Calculated properties

We ran r2SCAN on monoclinic LiVF₆ (lithium vanadium fluoride) (space group No. 12) and found that its cell volume (Z = 2) is 202.4 Å³.
When tetragonal Hf-Ti-Al compound HfTi₂Al₂ (space group No. 127) is calculated with MACE-MPA-0 (machine-learned potential), the cell volume is 174.5 Å³ and the number of formula units Z is 2.
We ran r2SCAN on hexagonal La-Cd compound LaCd₂ (space group No. 191) and found that its cell volume is 80.25 Å³ and its number of atoms in the cell is 3.
When orthorhombic Th-Pt-Sn compound ThPtSn (space group No. 62) is calculated with r2SCAN, the cell volume (12 atoms) is 281.0 Å³ and the volume per atom is 23.42 Å³.
We ran r²SCAN+D3(BJ) on monoclinic CO₈Si₃ (space group No. 12) and found that its cell volume is 181.2 Å³ and its number of formula units Z is 2.
When trigonal Ge₄SeTe₃Zn₄ (space group No. 156) is calculated with vdW-DF3-opt2, the cell volume is 263.5 Å³ and the number of formula units Z is 1.
We ran HSE06+D3 on orthorhombic (pentafluorophenyl)silver(I) (space group No. 63) and found that its cell volume (Z = 4) is 644.7 Å³ and its volume per atom is 13.43 Å³.
We ran HSE06 on In5Ga2N7 (space group I-4m2) and found that its cell volume is 397.7 Å³ and its number of atoms in the cell is 28.
We ran r2SCAN on post-perovskite diiron trioxide (space group No. 63) and found that its cell volume (Z = 4) is 191.9 Å³.
When calcite-type cobaltous carbonate is calculated with r2SCAN, the cell volume (hexagonal axes) is 277.5 Å³ and the number of atoms in the cell is 30.
When cubic ordered GaSb₀.₇₅P₀.₂₅ (space group No. 215) is calculated with r²SCAN+D4, the cell volume (8 atoms) is 208.9 Å³.
When tetragonal carbon (space group No. 96) is calculated with Tersoff (force field), the cell volume is 69.78 Å³ and the number of atoms in the cell is 12.
We ran r²SCAN+rVV10 on rhombohedral CsPaI₆ (cesium protactinium iodide) (space group No. 166) and found that its cell volume (hexagonal axes, 24 atoms) is 1137 Å³ and its volume per atom is 47.37 Å³.
We ran r2SCAN on cubic Rb₂NaSnF₆ (rubidium sodium tin fluoride) (space group No. 225) and found that its cell volume (Z = 4) is 678.4 Å³.
We ran MS2 on Nb7Si (space group I4/mmm) and found that its cell volume is 279.7 Å³ and its number of atoms in the cell is 16.
We ran r2SCAN on rhombohedral CaHf₃N₄ (calcium hafnium nitride) (space group No. 166) and found that its cell volume (hexagonal axes) is 293.5 Å³ and its number of formula units Z is 3.
We ran r2SCAN on hexagonal BaAl₄O₇ (barium aluminum oxide) (space group No. 176) and found that its cell volume (24 atoms) is 277.8 Å³.
We ran PET-OMAD-S (machine-learned potential) on tetragonal CMoO₂Sr (space group No. 123) and found that its cell volume (Z = 1) is 63.46 Å³.
We ran optPBE-vdW on tetragonal CsNaMg₂Sb₂ (cesium sodium magnesium antimonide) (space group No. 99) and found that its cell volume is 209.0 Å³ and its number of atoms in the cell is 6.
When monoclinic Ga₂In₆S₂Se₅Te (space group No. 8) is calculated with MACE-MPA-0+D3(BJ) (machine-learned potential), the cell volume is 919.3 Å³ and the number of atoms in the cell is 32.
We ran SCAN on orthorhombic Nb-Au compound NbAu₂ (space group No. 71) and found that its cell volume (Z = 2) is 101.9 Å³ and its volume per atom is 16.98 Å³.
We ran r2SCAN on scheelite-type calcium molybdenum oxide and found that its cell volume is 312.4 Å³, its number of formula units Z is 4 and its volume per atom is 13.02 Å³.
When orthorhombic SrDy₃Si₄ (strontium dysprosium silicide) (space group No. 59) is calculated with r²SCAN+rVV10, the cell volume is 362.4 Å³, the number of atoms in the cell is 16 and the volume per atom is 22.65 Å³.
We ran r²SCAN+U on Cs7Ni2Cl11 (space group C2/m) and found that its cell volume (Z = 2) is 1316 Å³ and its volume per atom is 32.90 Å³.
When hexagonal iron diboride (space group No. 191) is calculated with PBEsol, the cell volume is 21.17 Å³ and the number of formula units Z is 1.
When orthorhombic ordered W₀.₅Mo₀.₅Si (space group No. 44) is calculated with HSE06, the cell volume is 116.8 Å³ and the number of atoms in the cell is 8.
We ran optB86b-vdW on millerite (NiS) (space group R3m) and found that its cell volume (hexagonal axes) is 245.3 Å³, its number of atoms in the cell is 18 and its volume per atom is 13.63 Å³.
When tetragonal MgV₃O₄ (magnesium vanadium oxide) (space group No. 123) is calculated with r²SCAN+U, the cell volume is 79.60 Å³ and the number of atoms in the cell is 8.
We ran PBEsol on orthorhombic La-Lu-Pt-Sn compound La₃LuPt₄Sn₂ (space group No. 38) and found that its cell volume (20 atoms) is 460.6 Å³.
When LaPd2P2 (space group I4/mmm) is calculated with r2SCAN, the cell volume (10 atoms) is 176.4 Å³.
We ran HSE06 on tetragonal CdZn₃Se₄ (cadmium zinc selenide) (space group No. 115) and found that its cell volume is 196.1 Å³, its number of formula units Z is 1 and its volume per atom is 24.52 Å³.
We ran r2SCAN on orthorhombic Y-Ni-Sn compound YNiSn (space group No. 62) and found that its cell volume (Z = 4) is 243.0 Å³.